First-principles data

NbO2 in P2/c by r2SCAN meta-GGA → Nb 4d PDOS at E_F (states/eV/Nb atom) 0.47, O 2p PDOS at E_F (states/eV/O atom) 0.032
magnesium silver indium antimonide Mg₂Ag₇InSb₂ in Cmmm by r2SCAN meta-GGA → Ag 4d PDOS at E_F (states/eV/Ag atom) 0.035, In 5s PDOS at E_F (states/eV/In atom) 0.15, In 5p PDOS at E_F (states/eV/In atom) 0.35, Sb 5s PDOS at E_F (states/eV/Sb atom) 0.018, Sb 5p PDOS at E_F (states/eV/Sb atom) 0.42
MnCu₅Al₂ intermetallic in P4/mmm by r2SCAN meta-GGA → Mn 3d PDOS at E_F (states/eV/Mn atom) 0.45, Cu 3d PDOS at E_F (states/eV/Cu atom) 0.077, Al 3p PDOS at E_F (states/eV/Al atom) 0.33
yttrium tantalum boride YTaB₄ in P6/mmm by r2SCAN meta-GGA → Y 4d PDOS at E_F (states/eV/Y atom) 0.24, Ta 5d PDOS at E_F (states/eV/Ta atom) 0.37, B 2p PDOS at E_F (states/eV/B atom) 0.060